Simulation summary

DFT-r2SCAN predicts that monoclinic SbP₂O₇ in P2₁/c has an elastic constant C46 of -1.1 GPa.
r²SCAN+rVV10 predicts that tetragonal BiIn₂Se₄ in I4/m has an elastic constant C16 of -6.4 GPa.
DFT-r2SCAN predicts that Ca5Te3O14 in Cmce has an elastic constant C11 of 230 GPa, an elastic constant C12 of 85.7 GPa, an elastic constant C13 of 79.1 GPa, an elastic constant C22 of 233 GPa, an elastic constant C23 of 83.3 GPa and an elastic constant C33 of 200 GPa.
r²SCAN+U gives Ca2AlMoO6 in P21/c an elastic constant C46 of 8.4 GPa.
DFT-r2SCAN predicts that Ta2MoCo in P4/mmm has an elastic constant C11 of 379 GPa, an elastic constant C12 of 161 GPa, an elastic constant C13 of 140 GPa, an elastic constant C33 of 366 GPa, an elastic constant C44 of 60.0 GPa and an elastic constant C66 of 70.8 GPa.
DFT-r2SCAN predicts that monoclinic Ba₂Cu₂Zn₃ in C2/m has an elastic constant C11 of 74.4 GPa, an elastic constant C12 of 34.6 GPa, an elastic constant C13 of 24.4 GPa, an elastic constant C22 of 77.5 GPa, an elastic constant C23 of 42.5 GPa and an elastic constant C33 of 67.5 GPa.
r²SCAN+rVV10 predicts that triclinic C₁₄H₂₈MnN₆O₄S₂ in P-1 has an elastic constant C44 of 11.6 GPa, an elastic constant C55 of 8.6 GPa, an elastic constant C66 of 10.9 GPa, an elastic constant C14 of -3.3 GPa, an elastic constant C15 of 2.4 GPa and an elastic constant C16 of 8.1 GPa.
r²SCAN+U predicts that monoclinic Y₅Mo₂O₁₂ in C2/m has an elastic constant C46 of 10.4 GPa.
DFT-r2SCAN predicts that monoclinic RbO₃ in P2₁/c has an elastic constant C46 of 0.0 GPa.
DFT-r2SCAN predicts that orthorhombic Zn₂(SeO₃)F₂ in Pnma has an elastic constant C44 of 37.7 GPa, an elastic constant C55 of 36.9 GPa and an elastic constant C66 of 47.4 GPa.
DFT-r2SCAN gives Zr2TiPd4Sb4 in I-42m an elastic constant C11 of 159 GPa, an elastic constant C12 of 90.8 GPa, an elastic constant C13 of 88.6 GPa, an elastic constant C33 of 163 GPa, an elastic constant C44 of 49.6 GPa and an elastic constant C66 of 57.2 GPa.
DFT-r2SCAN predicts that SmCo3B2 in P6/mmm has an elastic constant C11 of 389 GPa, an elastic constant C12 of 98.3 GPa, an elastic constant C13 of 126 GPa, an elastic constant C33 of 328 GPa and an elastic constant C44 of 134 GPa.